When W5Ag3 (space group Cmm2) is calculated with r2SCAN, the atomic volume is 16 Å³ per atom.
We ran r2SCAN+rVV10 on Rb2EuBr4 (space group Pbam) and found that its energy above the convex hull is 17 meV per atom, its E_coh is 3.56 eV per atom and its volumetric mass density is 4.02 g cm⁻³.
We ran r2SCAN with HSE06 band edges on an arsenic substitutional on silicon in alpha-trisilicon tetranitride (space group P31c) (Wyckoff position 6c at (0.08, 0.51, 0)) (remark: further charges may be stable) and found that its ε(+/−) − Ev is 3.40 eV, its Ec − ε(+/−) is 2.73 eV, its ε(−/3−) − Ev is 5.21 eV and its Ec − ε(−/3−) is 0.93 eV.
When Ba3CaO4 (space group R-3c) is calculated with r2SCAN, the formation enthalpy is -2.6 eV per atom.
We ran a dielectric-dependent hybrid + spin-orbit coupling on β-AlIn0.25Ga0.75O3/β-Al1.25In0.5Ga0.25O3 on β-AlIn0.25Ga0.75O3(001) (remark: this method failed a lab check: barrier for holes) and found that its ΔEv (first layer relative to the second layer) is -0.019 eV.
We ran r2SCAN on EuAs2O6 (space group P-31m) and found that its magnetic polarization J is 0.72 T and its DOS spin polarization at EF is 87 %.
We ran r2SCAN on Cs2Ba(O2)2 (space group I-42d) and found that its average Bader volume per Cs atom is 35.9 Å^3, its average Bader volume per Ba atom is 24.3 Å^3 and its average Bader volume per O atom is 15.6 Å^3.
When BiCrHfO6 (space group P4_2nm) is calculated with r2SCAN + spin-orbit coupling, the MAE/V is -0.14 MJ/m³ and the magnetocrystalline anisotropy energy is -0.095 meV per magnetic atom.
We ran LDA on MgSbS2Br (space group C2/m) and found that its formation enthalpy is -1.1 eV per atom.
When orthorhombic dicobalt silicide is calculated with r2SCAN, the magnetic polarization J is 0.57 T, the spin polarization ratio at the Fermi energy (absolute value) is 29 % and the magnetic energy difference ΔE = E_other − EFM (lowest-energy other order) is 16 meV per magnetic atom.
We ran r2SCAN on InGa5Sn4 (space group P4/mmm) and found that its atomic volume is 23 Å³ per atom.
When CaAlO(BO3) (space group Ccc2) is calculated with Boltzmann equation in r2SCAN, the relative coherence contribution to the lattice thermal conductivity at room temperature (BTE, r2SCAN) is 12.76 %, the ratio of maximum to minimum directional lattice thermal conductivity at room temperature from the Boltzmann transport equation with the r2SCAN functional is 1.62, the minimum principal component of κph(300 K) from the BTE at the r²SCAN level is 2.84 W/m·K, the mean fractional phonon linewidth at room temperature from r²SCAN Boltzmann transport calculations is 2.13 % and the average κL (r2SCAN, 300 K) is 3.72 W/m·K.
We ran r2SCAN on NbNiRhPt (space group I-4m2) and found that its bulk modulus B0 is 257 GPa.
We ran r2SCAN on InGa (space group C2/m) and found that its hyperbolic bandwidth is 0.00 eV and its average interband dielectric loss factor ε″ over the 800–2500 nm band is 55.
We ran r2SCAN on CdGa4P4S (space group R3m) (300 K) and found that its intragranular κ_lat along the a axis (grain size 100 nm) is 13 W/m·K, its κL ∥ b (within one 100 nm grain) is 13 W/m·K and its κL ∥ c (within one 100 nm grain) is 2.9 W/m·K.
We ran r2SCAN with HSE06 band edges on a silicon substitutional on gallium in Ga4AsP3 (space group P-43m) (growth conditions giving the lowest defect formation energy) and found that its defect formation energy E^f for a mid-gap Fermi level is 0.29 eV.
When Rb2KRuOF5 (space group I4mm) is calculated with r2SCAN, the formation enthalpy is -2.5 eV per atom.
We ran r2SCAN shifted to the HSE06 gap on LiNp2MoO8 (space group Cmmm) and found that its long-wavelength index of refraction is 2.85, its high-frequency relative permittivity is 8.13, its refractive index n (λ = 589 nm) is 2.72, its Δn(λ → ∞) is 1.143, its birefringence Δn at 589 nm is 1.164 and its E_onset (direct absorption, α = 1/μm) is 1.16 eV.
We ran r2SCAN+rVV10 on C15H15FN2O2 (space group P-1) and found that its average Bader charge of C is 0.27 e, its average Bader charge of H is 0.11 e, its average Bader charge of O is -1.20 e, its average Bader charge of N is -1.32 e and its average Bader charge of F is -0.70 e.
When Mn3V(PO4)6 (space group R3) is calculated with r2SCAN+U, the vanadium electric field gradient (Vzz) is -0.16 ×10²¹ V/m², the ηQ(V) is 0.01, the magnitude of e²qQ/h at the V site is 0.198 MHz and the maximum vanadium nuclear quadrupole resonance (NQR) frequency is 0.043 MHz.
We ran r2SCAN+rVV10 on Na3Sr2NbSe6 (space group C2/m) and found that its energy above the convex hull is 56 meV per atom, its E_coh is 4.03 eV per atom and its volumetric mass density is 4.33 g cm⁻³.
When CdPaTaO6 (space group P-31c) is calculated with r2SCAN, the formation enthalpy is -2.9 eV per atom.
When Sr2RuN2 (space group C2/m) is calculated with r2SCAN, the atomic volume is 18 Å³ per atom.
When Bi2Ge2Te5 (space group R3m) (300 K) is calculated with r2SCAN+rVV10, the median speed of heat-carrying phonons along the lowest-κ direction is 1.2 km s⁻¹ and the median lifetime of heat-carrying phonons along the direction of lowest thermal conductivity is 90 ps.
We ran r2SCAN+rVV10 on C20H12Cd3N2O12 (space group P-1) and found that its dE_g/dP is -11.0 meV/GPa, its calculated V(dE_g/dV) is 0.31 eV, its calculated dE_g^dir/d ln V is 0.55 eV and its bulk modulus B is 28.2 GPa.
When the 119Sn Mössbauer spectrum of Cs3Sn2Br4Cl3 (space group Immm) is calculated with r2SCAN+rVV10, the Sn isomer shift δ (vs. CaSnO3 or SnO2) is 4.14 mm/s, the electric quadrupole splitting at the tin nucleus is -0.16 mm/s, the tin electric field gradient (Vzz) is 1.75 ×10²¹ V/m² and the ηQ(Sn) is 0.75.
We ran r2SCAN+U on the (001) surface of TmFeO3 (space group Pnma) (ending in 2 O over O) (remark: 4f moments left out) and found that its atom-projected moment m of the Fe atoms closest to the surface is 3.79 μB.
When a lead substitutional on gallium (site 4 of 4) in Ga4SeS3 (space group C2/m) (1 out of 24) is calculated with LDA (remark: doubtful), the cell spin magnetic moment is 0.000 μB and the maximum atom-resolved spin moment is 0.000 μB.
When Sr2In3Bi2 (space group C2/m) is calculated with r2SCAN+rVV10, the CIE L* is 79, the CIELAB a* is 2, the CIELAB yellow-blue coordinate b* is -1 and the CIELAB chroma C* is 2.
We ran r2SCAN+rVV10 with HSE06 band edges on single-layer PbI2 supported on Zn(0001) (remark: this method failed a lab check: a barrier's change between two contacts, against spectra) and found that its p-type Schottky barrier is 2.582 eV.
We ran r2SCAN on K2YbP4O12 (space group I-4) and found that its conduction-band density-of-states effective mass is 0.58 m₀, its electron effective density of states (Nc) at room temperature is 1.1e+19 cm⁻³, its spacing of the two lowest CBs is 2.08 eV and its ΔE(VB1–VB2) is 0.01 eV.
We ran r2SCAN+rVV10 on FeVSe2 (space group P2_1/c) and found that its area-normalized exfoliation energy is 20.3 meV/Å^2, its E_exf per atom is 61 meV per atom, its monolayer ionization energy is 5.07 eV, its depth of the monolayer conduction band minimum below the vacuum level is 4.84 eV and its M_tot (monolayer) is 1 μB per formula unit.